Computed values

Measurements on BiSeI (Pnma) find a surface ionisation energy of 6.3 eV (approximate, BiOI contamination on sample surface). At the HSE06+D3 level, a sheet of monoclinic bismuth selenide iodide (space group P2₁/m) (1 layer) shows an E_vac − E_VBM of 6.56 eV.